Simulation summary

r2SCAN run on SmPt₃S₄ (211) surface (Pm3̄n) (remark: on (211), nearest to Pt) finished: E_ads(dissociated CH₄, adjacent fragments, r2SCAN) = -0.16 eV